First-principles data

## La2Pt4SnGe3 (space group P-4m2)
r2SCAN results
energy above hull: 35 meV/atom
cohesive energy: 5.54 eV/atom
states at Fermi level: 0.60 per eV per atom
unenhanced Sommerfeld coefficient: 14.1 mJ/(mol K²)
density: 11.42 g/cm³
formation energy with spin-orbit coupling: -0.978 eV/atom

## orthorhombic Ag5Zn6Al (space group Immm)
r2SCAN results
energy above hull: 38 meV/atom
cohesive energy: 2.24 eV/atom
states at Fermi level: 0.26 per eV per atom
unenhanced Sommerfeld coefficient: 7.2 mJ/(mol K²)
density: 8.59 g/cm³